Simulation summary

Q: What does r2SCAN give for ScRh3Sn2 intermetallic (No. 164)?
A: The 450 nm reflectance is 42 %, the 550 nm reflectance is 44 %, the 633 nm reflectance is 42 % and the 650 nm reflectance is 42 %.